According to r2SCAN, cubic AlMg2NbO6 (Fm-3m, No. 225) has a volume of the unit cell (Z = 4) of 431.8 Å³. At the HSE06 level, orthorhombic lanthanum fluoride (LaF3) (Pmmn, No. 59) shows a unit cell volume (Z = 2) of 109.3 Å³. According to r2SCAN+SOC, tetragonal Cu4In2La (I4/mmm, No. 139) has a volume of the unit cell (Z = 2) of 249.1 Å³ and a volume per atom of 17.79 Å³. According to PBEsol, cubic niobium monoxide (NbO) (Pm-3m, No. 221) has a conventional cell volume of 73.62 Å³, a number of atoms in the cell of 6 and a volume per atom of 12.27 Å³. According to PBEsol, Hf5ZrSe8 (P1) has a unit-cell volume of 297.6 Å³ and a number of formula units Z of 1. According to PBEsol, tetragonal Co2GaNi (P4/mmm, No. 123) has a volume of the unit cell (4 atoms) of 44.17 Å³. According to PBEsol, monoclinic AlCoFe2Sc2 (C2/m, No. 12) has a volume of the conventional unit cell (12 atoms) of 169.8 Å³. According to SOGGA, cubic AlCoPtRu (F-43m, No. 216) has a unit cell volume of 211.0 Å³ and a number of formula units Z of 4. At the r2SCAN level, rhombohedral Co3CuSi4 (R3, No. 146) shows a unit cell volume (hexagonal axes) of 261.8 Å³ and a number of formula units Z of 3. At the HSE06 level, orthorhombic CGe3HfSi3 (Pmm2, No. 25) shows a cell volume of 156.8 Å³, a number of formula units Z of 1 and a volume per atom of 19.60 Å³. According to r2SCAN, tetragonal Ag3CoTi8 (P4/mmm, No. 123) has a volume of the conventional unit cell of 197.2 Å³, a number of formula units Z of 1 and a volume per atom of 16.43 Å³. At the r2SCAN level, monoclinic CuGe2Y2 (C2/m, No. 12) shows a unit-cell volume of 403.8 Å³ and a number of formula units Z of 4. At the r2SCAN level, C11b Al2Fe shows a unit cell volume (6 atoms) of 75.60 Å³ and a volume per atom of 12.60 Å³. At the r2SCAN level, SnPbO3 (R3) shows a cell volume V (hexagonal axes, 30 atoms) of 546.1 Å³. At the r2SCAN level, tetragonal MgNi3Ti2 (P4/mmm, No. 123) shows a volume of the unit cell of 83.04 Å³ and a number of formula units Z of 1. According to PET-OMat-S (machine-learned potential), monoclinic SSe5Sn6 (C2/m, No. 12) has a unit cell volume (24 atoms) of 655.5 Å³. According to r2SCAN, trigonal BHf2Pb2 (P-3m1, No. 164) has a cell volume V (5 atoms) of 109.2 Å³. At the rVV10 level, K2Cd(CN)4 (Fd-3m) shows a cell volume of 2097 Å³ and a number of atoms in the cell of 88. At the r2SCAN+rVV10 level, osarsite (AsOsS) (P21/c, No. 14) shows a cell volume of 195.2 Å³, a number of formula units Z of 4 and a volume per atom of 16.27 Å³. At the r2SCAN level, cubic Ge6Np4Ru7 (Im-3m, No. 229) shows a unit-cell volume (Z = 2) of 576.3 Å³. At the r2SCAN level, rhombohedral Cu3GaY4 (R-3m, No. 166) shows a cell volume (hexagonal axes) of 511.7 Å³, a number of atoms in the cell of 24 and a volume per atom of 21.32 Å³. According to r2SCANh, tetragonal Cs3O2Ru (P42/mnm, No. 136) has a cell volume V (12 atoms) of 355.7 Å³. According to LDA, trigonal K2NaO9Ta3 (P-3m1, No. 164) has a volume of the conventional unit cell of 184.9 Å³ and a number of atoms in the cell of 15. At the PBEsol level, delta2-molybdenum mononitride shows a unit cell volume of 39.79 Å³, a number of formula units Z of 2 and a volume per atom of 9.948 Å³. At the PBEsol level, trigonal magnesium oxide (MgO) (P3m1, No. 156) shows a unit cell volume (12 atoms) of 143.2 Å³. According to r2SCAN, tetragonal GaN3Sc2 (I4/mmm, No. 139) has a unit cell volume (Z = 2) of 130.8 Å³. According to HSE06, tetragonal MgTe2Zn (I-42d, No. 122) has a unit cell volume of 501.1 Å³ and a number of atoms in the cell of 16. At the PBE level, NbTiO4 (Cmmm) shows a unit cell volume (12 atoms) of 136.2 Å³. At the PET-OMAD-S (machine-learned potential) level, orthorhombic O5PW (Pnma, No. 62) shows a cell volume (28 atoms) of 397.6 Å³. According to PBE, rhombohedral titanium aluminide (TiAl) (R-3m, No. 166) has a cell volume (hexagonal axes) of 100.8 Å³, a number of atoms in the cell of 6 and a volume per atom of 16.81 Å³. According to PBE, triclinic GeHfO8PbSi (P-1, No. 2) has a unit-cell volume (Z = 1) of 135.0 Å³. According to r2SCAN+D3(BJ), tetragonal CaF4Hg (P4/mmm, No. 123) has a volume of the unit cell of 83.01 Å³ and a number of atoms in the cell of 6.